First-principles data

formula & symmetry & functional & mean plasma frequency [eV] \\
\hline
Bi3Se4 & R-3m, #166 & r2SCAN+rVV10, from the Fermi surface & 3.10 \\
Ca3OsN3 & Cmcm, #63 & r2SCAN, from the Fermi surface & 0.82 \\